DFT results

With r2SCAN+U+rVV10, we obtain for Tl3VBr6 in P2_1/c a zz component of the V electric-field-gradient tensor in its principal axis system of 6.91 ×10²¹ V/m², a vanadium electric field gradient (EFG) asymmetry parameter of 0.29, a V quadrupolar coupling magnitude of 8.69 MHz and a highest V NQR frequency of 1.85 MHz. With DFT (r2SCAN), we obtain for Hf2Pd in I4/mmm a DOS near EF (about ±0.2 eV) of 0.591 states/eV per atom, a mean carrier speed at the Fermi energy of 4.976 10⁵ m/s, a polycrystalline shear modulus in the Voigt-Reuss-Hill approximation of 58.24 GPa, a modulus of elasticity (Hill average) of 154.2 GPa, an elastic constant C11 of 240.9 GPa and an elastic constant C12 of 91.35 GPa. Calculations on CsRh4Sb12 in Im-3 with DFT (r2SCAN) yield an average volume per atom of 24.6 A^3/atom. With DFT (r2SCAN), we obtain for Y4Si3(110) surface in I-43d (outermost layer Si, subsurface YSi and, on the other side, outermost layer YSi, subsurface 2 Y) an average surface energy of the two slab faces of 1.49 J/m2 and a mean tensile surface stress τ (in-plane average) of 0.3 N/m. With r2SCAN+rVV10 with HSE06 band edges, we obtain for tetragonal CuBSe2(110) covered by rhombohedral KSmS2(10-14) (remark: 4f levels left out) a hole barrier from KSmS2 into CuBSe2 of -1.14 eV and an electron barrier from CuBSe2 into KSmS2 of -0.39 eV. Calculations on Cu2ZnGa2Se5 in Cm with AM05 (remark: doubtful: it includes the strain energy of another functional's geometry) yield a formation enthalpy of -0.43 eV per atom. With DFT-PBEsol, we obtain for BaYZn2Ge2 in P-3m1 an incompressibility of 63 GPa. With rev-vdW-DF2, we obtain for Ru2PtCuAl2 in Cmmm a DOS near EF (about ±0.4 eV) of 0.796 states/eV per atom. Calculations on tetragonal SrZrO3 in I4/mcm with DFT (r2SCAN) (remark: has imaginary modes) yield a minimum phonon frequency (negative if imaginary) of -84 cm-1 and an upper limit of the phonon spectrum of 808 cm-1. With r2SCAN + spin-orbit coupling, we obtain for conduction-band electrons in ZrAsO4 in Cm a maximum power factor divided by relaxation time at 300 K of 13 ×10¹⁰ W/(m K² s), a maximum power factor divided by relaxation time at 600 K of 26 ×10¹⁰ W/(m K² s) and a maximum power factor divided by relaxation time at 900 K of 28 ×10¹⁰ W/(m K² s). Calculations on NaSi2N3(110) surface in Cmc2_1 with DFT (r2SCAN) yield a valence band maximum below the vacuum level of 4.54 eV. With PET-OMat-S (machine-learned potential), we obtain for Pt2CoPdNi4Si4 in I4mm an incompressibility of 200 GPa. With DFT-PBEsol, we obtain for RbCsZn2P2 in P-3m1 an elastic-constant Debye temperature TD of 276.0 K. Calculations on LaRh3Sb in Cmcm with DFT (r2SCAN) yield a real permittivity ε′ at 633 nm of 1.1 and an ε″(633 nm) of 21. Calculations on a thin film exposing the (10-10) face of BaSr2Au6 (~7 Å slab cut parallel to {11-20} of the hexagonal parent structure, with Ag occupying the outermost Au sites) with DFT (r2SCAN) yield a DOS near EF (about ±0.2 eV) of 0.302 states/eV per atom. With DFT (r2SCAN), we obtain for Ca2CuAl2 in Immm an average Ca Bader charge of 1.31 e, an average Cu Bader charge of -1.81 e and an average Al Bader charge of -0.40 e. With r2SCAN+rVV10, we obtain for Ca2Sc2Bi2As in I4/mmm an unscreened Drude plasma energy of 2.29 eV, a minimum Drude plasma frequency over polarization directions of 0.91 eV, a position of the lowest plasmon resonance of 13.30 eV, a solar absorptivity of the opaque material of 60 %, a daylight transmittance of a 10 nm film of 36 % and a hyperbolic bandwidth of 0.18 eV. Calculations on Ag2GaAlS4 in I-4 with DD-r2SCANH with spin-orbit coupling yield a theoretical band-gap energy of 3.19 eV. With DFT-PBEsol, we obtain for MgGdPtGe2 in I-4m2 a lowest optical-branch frequency at the BZ center (negative for an imaginary mode) of 77.53 cm-1. Calculations on ScGeSbO6 in P4_2nm (300 K) with DFT (r2SCAN) yield a 50% quantile of the κL-weighted phonon frequency distribution for a 100 nm grain size of 125 cm-1 and a 90% quantile of the κL-weighted phonon frequency distribution for a 100 nm grain size of 297 cm-1. Calculations on Ag2SF in Imma with DFT (r2SCAN) yield an elastic constant C11 of 122 GPa, an elastic constant C13 of 71.7 GPa, an elastic constant C22 of 125 GPa, an elastic constant C23 of 60.2 GPa and an elastic constant C33 of 127 GPa. Calculations on Mg4Cu in P4/nbm with DFT (r2SCAN) yield a net spin moment of 0.00 μB per atom. With hybrid DFT (HSE06), we obtain for neutral vanadium on the W site (8-fold site) in V4W3 in I4/mmm (periodic cell with 35 atoms) a DOS near EF (about ±0.4 eV) of 0.851 states/eV per atom. With DFT (r2SCAN), we obtain for Ag4In2Ga in P3m1 a 4s-projected electron count per Ga site in the occupied bands of 1.4, a Ga 4s-band center vs. EF (occupied states) of -6.08 eV, a 4p-projected electron count per Ga site in the occupied bands of 2.2 and a Ga 4p-band center vs. EF (occupied states) of -3.70 eV.